* Mo2Si (I4/mcm): optPBE-vdW volume of the unit cell (12 atoms) 177.3 Å³, volume per atom 14.77 Å³